First-principles data

## BaLaAuSi3 (Fmmm)
DFT (r2SCAN) results
main component Vzz of the EFG tensor at Ba: -5.13 ×10²¹ V/m²
Ba-site field-gradient asymmetry parameter: 0.90
magnitude of CQ(Ba): 29.3 MHz
highest nuclear quadrupole resonance frequency of barium: 16.5 MHz
main component Vzz of the EFG tensor at La: -1.62 ×10²¹ V/m²
La-site field-gradient asymmetry parameter: 0.02

## CsK2PuF6 (R3)
r²SCAN+U results
main component Vzz of the EFG tensor at Cs: 5.81 ×10²¹ V/m²
Cs-site field-gradient asymmetry parameter: 0.17
magnitude of CQ(Cs): 0.482 MHz
highest nuclear quadrupole resonance frequency of cesium: 0.103 MHz